DFT results

α-ThSi2-type lanthanum disilicide (I41/amd, #141) by DFT-r2SCAN -> cell volume (12 atoms) 262.3 Å³, volume per atom 21.86 Å³
B2 YIn (Pm-3m) by DFT-r2SCAN -> cell volume (Z = 1) 52.91 Å³, volume per atom 26.45 Å³
CoCu2Al3 (C2/m) by DFT-r2SCAN -> cell volume 295.0 Å³, number of formula units Z 4, volume per atom 12.29 Å³
LuWN3 (Ama2, #40) by DFT-r2SCAN -> cell volume 283.7 Å³, number of formula units Z 4